Simulation summary

According to r2SCAN, In8Ag4Eu [I4/mmm, tetragonal] has a bulk modulus of 60 GPa.

According to r2SCAN, ordered Ta0.5Nb0.5Zn [P4/mmm, tetragonal] has a formation energy of -0.1 eV per atom.

At the r2SCAN level, GaPt2Sr2 [C2/c, monoclinic] shows a resistivity times mean free path along worst axis of 74.4 ×10⁻¹⁶ Ω m².

At the r²SCAN with HSE06 band edges level, a Zn vacancy in Zn2MgS3 [Imm2, orthorhombic] (at the chemical potential limit most favorable to the defect) (remark: further charges may be stable) shows a formation energy with Fermi level at valence band top (charge +4) of 1.70 eV, a formation energy with Fermi level at valence band top (charge +3) of 1.31 eV, a formation energy with Fermi level at valence band top (charge +2) of 1.29 eV, a formation energy with Fermi level at valence band top (charge 0) of 2.86 eV, a formation energy with Fermi level at valence band top (charge -1) of 3.65 eV and a formation energy with Fermi level at valence band top (charge -2) of 5.31 eV.

According to PBEsol, a (11-20) slab of Al2C [P-3m1, trigonal] (7.7 Å thick film) has a surface energy of 2.0 J/m².

According to r2SCAN, Bi3O4F [P2/c, monoclinic] (remark: without LO-TO splitting) has a highest zone-center phonon frequency of 642 cm⁻¹.

At the r2SCAN level, Cd3HgTl4Cl4 [I-42m] (+2.4% biaxial strain in the (001) plane, other dimensions held) shows a theoretical band gap of 0.0 eV.

According to r2SCAN, ZnCo2CaGe2 [P-3m1, trigonal] has an interband ε2 (3 eV) of 7.5 and an interband ε2 (5 eV) of 7.9.

According to PBEsol+DMFT, a neutral Fe vacancy (site 1 of 2) in GaFe6Ge [P-6m2, hexagonal] (simulation box of 24 atoms) has a largest lasting moment of a d shell in the paramagnet of 1.558 μB and a largest instantaneous moment of a d shell of 2.223 μB.

At the r²SCAN+rVV10 level, HgAg2Rb3Cl9 [P-3m1, trigonal] shows an interband ε2 (0.5 eV) of 20, an interband ε2 (0.75 eV) of 7.6, an interband ε2 (1 eV) of 2.5, an interband ε2 (1.25 eV) of 0.98, an interband ε2 (1.5 eV) of 1.0 and an interband ε2 (2 eV) of 0.46.

According to r2SCAN, LaBS3 [Pna21, orthorhombic] (at a temperature of 300 K) has a frequency below which heat is carried in 100 nm grains (50%) of 46 cm-1 and a frequency below which heat is carried in 100 nm grains (90%) of 117 cm-1.

According to r2SCAN, cubic perovskite HfPbO3 has an electrons per atom (filled shells, Pb 6s) of 1.9, a band centre from the valence band top (filled shells, Pb 6s) of -5.95 eV, an electrons per atom (filled shells, Pb 6p) of 0.8, a band centre from the valence band top (filled shells, Pb 6p) of -2.78 eV, an electrons per atom (filled shells, Hf 5d) of 1.7 and a band centre from the valence band top (filled shells, Hf 5d) of -3.12 eV.

According to r2SCAN, CuAg3Cl4 [I-42m, tetragonal] ((100) plane strained biaxially by +3.6%, remaining dimensions unchanged) has a lowest optical phonon at the zone centre (negative if imaginary) of 25.22 cm⁻¹.

According to HSE06 with r²SCAN's spin-orbit shift, a PtO2/PdS2 van der Waals heterostructure has a theoretical lower sheet's gap of 2.21 eV and a theoretical upper sheet's gap of 3.43 eV.

According to r²SCAN+rVV10, Cd3Te2Se [Cc, monoclinic] has a lattice thermal conductivity along a at 300 K by the Boltzmann equation in r2SCAN of 3.63 W/(m K), a lattice thermal conductivity along b at 300 K by the Boltzmann equation in r2SCAN of 3.19 W/(m K), a lattice thermal conductivity along c at 300 K by the Boltzmann equation in r2SCAN of 3.55 W/(m K), a free path beyond which half of the heat is carried at 300 K by the Boltzmann equation in r2SCAN of 179.6 nm, a mean lattice thermal conductivity with one isotope of each element at 300 K by the Boltzmann equation in r2SCAN of 3.47 W/(m K) and a share of the heat-carrying phonons' scattering that is by four-phonon collisions at 300 K by the Boltzmann equation in r2SCAN of 29.3 %.

According to r2SCAN, tetragonal zircon BiVO4 [I41/amd] (-1.6% biaxial strain in the (001) plane) has a static dielectric constant of 39. In experiments on unstrained BiVO4 (C2/c), the static permittivity is 68 (ceramic, microwave frequency).